Computed values

Li3Mg2F7 (Cmc21) by r²SCAN → effective electron mass in the c direction 0.64 m_e, electron effective mass m$_e$* along the b direction 0.66 m_e, electron effective mass along the a axis 0.67 m_e
C9H12N2O4 (Cc) by r2SCAN+rVV10 → effective electron mass at 15° to the [101] direction 6.0 m_e, effective electron mass at 9° to the [10$\bar{1}$] direction 16 m_e, electron effective mass m$_e$* along the b direction 21 m_e
RbKZrO$_3$ (C2/c) by r²SCAN → electron effective mass m$_e$* along the b direction 0.48 m_e, effective electron mass at 18° to the [101] direction 0.49 m_e, electron effective mass along a direction 21° from [001] 0.55 m_e
LiGa(CO$_3$)$_2$ (R$\bar{3}$) by r²SCAN → ab-plane effective electron mass 0.72 m_e, effective electron mass in the c direction 1.4 m_e